Computed values

With r²SCAN, we obtain for Th2CoB10 (thorium cobalt boride) (space group Pbam) a volume-normalised absorption cross-section of a small spherical particle in water over 400–700 nm of 14 μm²/μm³ and a volume-normalised absorption cross-section of a small spherical particle in water over 700–1350 nm of 8.6 μm²/μm³. With r2SCAN with HSE06 band edges, we obtain for C on P's site in MgGeP2 (space group I-42d) a N_unpaired (q = 0) of 1 and a N_unpaired (q = -1) of 0.00.